{"formula": "Y₂SnSi", "sg": "P2₁/m, #11", "xc": "DFT (r2SCAN)", "density of electronic states at ε_F [per eV per atom]": 0.46}
{"formula": "YSc₂Cu₄Ge₄", "sg": "Immm, #71", "xc": "DFT (r2SCAN)", "density of electronic states at ε_F [per eV per atom]": 0.19}
{"formula": "SrCuRuO₅", "sg": "C2/c, #15", "xc": "r2SCAN+U", "density of electronic states at ε_F [per eV per atom]": 0.42}
{"formula": "CuAl", "sg": "P6/mmm, #191", "xc": "DFT (r2SCAN)", "density of electronic states at ε_F [per eV per atom]": 0.30}